compound, space group, case, theory, result
SrLaAgTe3 (strontium lanthanum silver telluride), "P21/m, no. 11", -, HSE06, calculated bandgap energy 1.30 eV
Ce2Ni5B4, C2/m, "(110) surface, ending in B over Ni", r2SCAN, workfunction 3.25 eV
CsK2MnCl5 (cesium potassium manganese chloride), "I4/mcm, no. 140", -, r2SCAN+U+rVV10 shifted to the HSE06 gap, n(0) 1.64; high-frequency dielectric constant 2.70; refractive index at 589 nm 1.66; zero-frequency electronic birefringence Δn(0) 0.016; 589 nm birefringence 0.018; reciprocal dispersive power 47
CaZnSi (calcium zinc silicide), "P63/mmc, no. 194", -, HSE06, lowest zone-center optical phonon frequency (negative if imaginary) 95.20 cm^-1
GaHf3N2 (gallium hafnium nitride), "P63/mmc, no. 194", (10-10) facet, the study of adsorption in HSE06+D4 (starting from r2SCAN's structures), energy of adsorption of hydrogen from D4-corrected HSE06 -0.72 eV; energy of adsorption of nitrogen from D4-corrected HSE06 -1.91 eV; ΔE_H* − ΔE_N* at the HSE06-D4 level 1.19 eV
Cd5HgS5Se, "P3m1, no. 156", -, r2SCAN, lowest zone-center optical phonon frequency (negative if imaginary) 19.07 cm^-1; average lattice thermal conductivity at 300 K 2.604 W/(m·K); in-plane (⊥ c) lattice thermal conductivity at 300 K 3.292 W/(m·K); average κ_L at 300 K (isotopically pure) 2.681 W/(m·K)
Y5Ir2Te2, Cmce, -, r2SCAN+rVV10, net spin moment μ_S from a spin-orbit calculation 0.51 μB per formula unit
V4SiTe4Se4, "F-43m, no. 216", -, r2SCAN, ρ_calc 5.46 g cm⁻³; formation energy ΔE_cp relative to the most competing phases 36 meV/atom; cohesive energy E_c 3.95 eV atom⁻¹; density of states at the Fermi level 0.66 per eV per atom